Simulation summary

Compound  Space group  System  Theory  Remark  Result
Rh1 S6 Ti3  R-3  -  r²SCAN  -  real part of the dielectric function at 633 nm 2.0; imaginary part of the dielectric function at 633 nm 13
Rb7Au5O2  Immm  -  r²SCAN + SOC  The undoped crystal's own electrons and holes change the coefficient by 10 μV/K or more up to 10¹⁸ per cm³ at 600 K and up to 10²⁰ at 900 K, and the second set's often at heavier doping and lower temperature too. Those values, of which some even have their sign reversed, hang on the gap, and on giving electrons and holes the same relaxation time. r2SCAN usually makes a gap too narrow  intrinsic electrical conductivity in the a direction divided by the relaxation time at 600 K 0.0075 ×10¹⁸ per Ω m s; intrinsic electrical conductivity in the a direction divided by the relaxation time at 900 K 0.13 ×10¹⁸ per Ω m s; conductivity-to-relaxation-time ratio (undoped, b direction, 600 K) 0.015 ×10¹⁸ per Ω m s; conductivity-to-relaxation-time ratio (undoped, b direction, 900 K) 0.24 ×10¹⁸ per Ω m s; intrinsic electrical conductivity in the c direction divided by the relaxation time at 600 K 0.0058 ×10¹⁸ per Ω m s; intrinsic electrical conductivity in the c direction divided by the relaxation time at 900 K 0.091 ×10¹⁸ per Ω m s
In1 Mn2 Ti1  P4/mmm  lattice parameters set to TiMn<sub>2</sub>Al values  WC  -  magnetic moment 0.70 Bohr magnetons per atom
Ca1 Cu1 Te3 Y1  Cmcm  -  r²SCAN+rVV10  -  first-neighbor distance r(Cu–Te) 2.62 angstrom; first-neighbor distance r(Y–Te) 3.05 angstrom; first-neighbor distance r(Ca–Te) 3.22 angstrom